Computed values

With r²SCAN, we obtain for InIr2Y2 in P4/mbm a net magnetic moment of 0.00 μB per formula unit. Calculations on ZrSI in Pmmn with r2SCAN+rVV10 yield a net magnetic moment of 0.00 μB per formula unit.